First-principles data

Within r²SCAN, CoRuAlSi (Pmma) is found to have a volume of the unit cell of 94.80 Å³ and a number of formula units Z of 2.
Ga2Al2In3Sb2As5 (Cm, no. 8) was studied in r²SCAN, where its unit cell volume (28 atoms) equals 750.1 Å³ and its volume per atom equals 26.79 Å³.
Within LDA, intermetallic SrAlPt2Sn (I-4m2, no. 119) is found to have a unit cell volume (Z = 2) of 208.1 Å³.
Within PBEsol, GaInNSb (R3m, no. 160) is found to have a volume of the unit cell (hexagonal axes, Z = 3) of 257.4 Å³.
Within r²SCAN+U, beryllium manganese oxide (BeMnO3) (C2/m, no. 12) is found to have a cell volume V of 169.0 Å³ and a number of atoms in the cell of 20.
Within MACE-MPA-0 (machine-learned potential), CdZn3Se2Te2 (R3m) is found to have a volume of the conventional unit cell (hexagonal axes, 24 atoms) of 679.3 Å³.
Within r²SCAN+rVV10, ZnGe3Sb2 (Pmma) is found to have a unit-cell volume of 314.6 Å³ and a number of formula units Z of 2.
ZrNiTeO6 (P-31c, no. 163) was studied in r²SCAN+U, where its unit cell volume (Z = 2) equals 211.1 Å³.
Within MACE-MPA-0 (machine-learned potential), LaCaAgTeO6 (F-43m, no. 216) is found to have a volume of the conventional unit cell of 574.2 Å³, a number of formula units Z of 4 and a volume per atom of 14.35 Å³.
Rb2Na3N15 (P-1, no. 2) was studied in r²SCAN, where its volume of the unit cell equals 327.4 Å³ and its number of formula units Z equals 1.
magnesium tin oxide (Mg2Sn3O8) (P6_3mc, no. 186) was studied in HSE06, where its unit cell volume (26 atoms) equals 314.6 Å³.
Within vdW-DF3-opt2, beta-PbO2 (P42/mnm) is found to have a unit cell volume (Z = 2) of 86.56 Å³.
Within r²SCAN, titanium tin oxide (TiSn2O6) (P4_2/mnm, no. 136) is found to have a unit-cell volume of 207.9 Å³ and a number of formula units Z of 2.
Within rVV10, bromoform (CHBr3) (P6_3, no. 173) is found to have a unit cell volume of 231.9 Å³ and a number of formula units Z of 2.
PtTiSe2Te2 (Pm, no. 6) was studied in rev-vdW-DF2, where its unit cell volume (6 atoms) equals 143.3 Å³ and its volume per atom equals 23.88 Å³.
titanium tantalum carbide (Ti2TaC2) (C2/c, no. 15) was studied in LDA, where its unit cell volume (20 atoms) equals 238.6 Å³ and its volume per atom equals 11.93 Å³.
silica (P2_13, no. 198) was studied in MACE-MPA-0 (machine-learned potential), where its unit cell volume equals 380.5 Å³ and its number of formula units Z equals 8.
lithium uranium oxide (Li3UO4) (I4/mmm, no. 139) was studied in PBEsol, where its unit cell volume (Z = 2) equals 165.3 Å³.
ThHfSi2O8 (I-4m2, no. 119) was studied in PBEsol, where its unit cell volume equals 289.1 Å³, its number of atoms in the cell equals 24 and its volume per atom equals 12.05 Å³.
Within HSE06, NbSi3CGe3 (Pmm2, no. 25) is found to have a conventional cell volume (Z = 1) of 151.2 Å³.
titanium ruthenium silicide (TiRuSi) (Pnma, no. 62) was studied in PBE, where its unit cell volume (12 atoms) equals 175.2 Å³.
Within GFN1-xTB (tight binding), In6ZnSiN8 (P3m1, no. 156) is found to have a conventional cell volume (16 atoms) of 260.8 Å³.
Within PET-OMat-S (machine-learned potential), iron copper selenide (Fe3Cu3Se4) (Cm, no. 8) is found to have a cell volume V (20 atoms) of 357.7 Å³.
Within r²SCAN+rVV10, iridium diselenide (Pnma, no. 62) is found to have a conventional cell volume of 469.9 Å³ and a number of atoms in the cell of 24.